First-principles data

1. BiIO4 (space group Pca2_1), F replacing O (F(O)), 4a position with (x, y, z) = (0.24, 0.0, 0.74): DD-RSH-CAM (−/+) CTL above the VBM 3.36 eV, (−/+) CTL below the CBM 0.87 eV
2. CrGa2Ir4Sc (space group P4/mmm): r²SCAN number of electrons in occupied 3d states per Sc atom 1.9, occupied Sc 3d band center relative to the Fermi level -2.96 eV, number of electrons in occupied 3d states per Cr atom 4.9, occupied Cr 3d band center relative to the Fermi level -2.39 eV, number of electrons in occupied 5d states per Ir atom 8.0, occupied Ir 5d band center relative to the Fermi level -3.08 eV
3. Ba2BiGe3Pd4 (space group P-4m2): r²SCAN reflectance (λ = 450 nm) 32 %, reflectance (λ = 550 nm) 58 %, reflectance (λ = 633 nm) 66 %, reflectance (λ = 650 nm) 66 %
4. Mo2RhV3 (space group P4/mmm): LDA DOS near EF (about ±0.2 eV) 0.848 states/eV per atom
5. MgSe2Zr (space group P6_3/mmc): r2SCAN shifted to the HSE06 gap real part of the refractive index at 589 nm with the electric field perpendicular to c 3.46, index of refraction for c-polarized light (589 nm) 3.09
6. Ga2AlB2P5 (space group R3m): PET-OMAD-S (machine-learned potential) lowest zone-center optical phonon frequency (negative if imaginary) 60.32 cm^-1
7. Mg2Te3Zn (space group Cc), Fe replacing Mg (Fe(Mg)), 4a position (0, 0.08, 0), optimal growth conditions for forming this defect: r2SCAN+rVV10 with HSE06 band edges (remark: further charges may be stable) midgap formation energy 0.51 eV
8. aluminum nitride (11-20) [P6_3mc] covered by AlInN2 (010) [Pmc2_1] [wurtzite (10-10)]: r2SCAN+rVV10 with HSE06 band edges Ev(AlInN2) - Ev(AlN) 0.941 eV, Ec(AlInN2) - Ec(AlN) -2.19 eV
9. CuPdPt6 (space group Fm-3m): r²SCAN cell volume per atom 14.8 Å3/atom
10. magnesium germanium phosphide (001) [I-42d] covered by lithium fluoride (100) [Fm-3m]: r2SCAN+rVV10 with HSE06 band edges Ev(LiF) - Ev(MgGeP2) -5.78 eV, Ec(LiF) - Ec(MgGeP2) 3.98 eV
11. B4PtRh4Sr2 (space group Fmmm), (001) slab, terminated by half a plane of Rh over Sr: r²SCAN surface formation energy 2.08 J/m2
12. Pb5Ge3O11 (space group P-6): r²SCAN enthalpy of formation -1.56 eV atom⁻¹
13. CoMnO3 (space group R-3): HSE cell volume per atom 9.6 Å3/atom
14. Be4SeTe3 (space group P-4m2), Be vacancy (V(Be)), Wyckoff site 2g, x = 0, y = 0.5, z = 0.61: r2SCAN with HSE06 band edges (remark: further charges may be stable) zero-phonon line energy E_ZPL for capture of an electron by the defect with charge -1 1.63 eV
15. GdLiN4Si2 (space group I-4): a calculation of Ce³⁺'s light (r2SCAN+U ΔSCF and a learned potential's force constants) width per band of the emission doublet of trivalent cerium at 300 K 161 meV
16. kesterite Ag2GeS4Zn (space group I-4), antisite Ge on the Zn sublattice (Ge(Zn)), at the allowed chemical potentials that minimize its formation energy: r2SCAN with HSE06 band edges (remark: further charges may be stable) midgap formation energy 0.93 eV
17. Ca3Ni2Si4 (space group C2/m): r²SCAN Vzz(Ni) -2.94 ×10²¹ V/m², EFG asymmetry parameter η at the Ni site 0.45, abs(CQ) for Ni 11.5 MHz, highest NQR transition frequency for Ni 5.95 MHz
18. CuRu2Sc4 (space group R-3m): r²SCAN enthalpy of formation -0.41 eV atom⁻¹
19. Cr3Mn2 (space group I4/mmm), (100) slab: r2SCAN+rVV10 surface formation energy 2.14 J/m2
20. PbSeSnTe (space group Pmm2): GGA-PBEsol enthalpy of formation -0.37 eV atom⁻¹
21. zinc-blende GaN (space group F-43m), interstitial H atom (H(i)): r2SCAN, against HSE06's band edges donor level below the CBM 0.39 eV, ionisation energy of the defect's deepest level with respect to the closer band edge 0.39 eV, acceptor charge transition level referenced to the VBM 2.61 eV, formation energy of H_i⁺ at the VBM 0.27 eV
22. GdO4Ru (space group P-1), temperature: 600 K: r²SCAN κph ∥ a 2.3 W/mK, κL along b 2.7 W/mK, LTC along the c-axis 1.4 W/mK
23. Cs3Sm3PuS8 (space group R-3m): r2SCAN+rVV10 VB effective density of states at 300 K 6.8e+19 cm⁻³, energy offset ΔE to the next same-spin valence band 0.00 eV, energy spacing ΔE between the α- and β-spin valence-band tops 0.42 eV
24. Mg2RhPd (space group Fm-3m), neutral Pd vacancy, Pd-rich: r²SCAN defect formation energy (no ionic relaxation) 1.99 eV